First-principles data

Crystal	Symmetry	System	Theory	Result
AlSb	-	carriers: holes	full matrix elements in PBEsol, on HSE06's bands	hole mobility calculated with full matrix elements 520 cm²/(V s)
AlMo3	P4/mmm, #123	-	PET-MAD-S 1.6 (machine-learned potential)	wavenumber of the lowest-lying optical phonon at the Brillouin zone centre (negative if imaginary) 149.4 cm^-1
SrAu2Si2	P4/nmm, #129	-	PBEsol with the coupling to phonons	γ 6.45 mJ/(mol K²)
ordered LiI0.25Cl0.75	Pm-3m, #221	-	PET-OMAD-S (machine-learned potential)	average volume per atom 19 Å^3/atom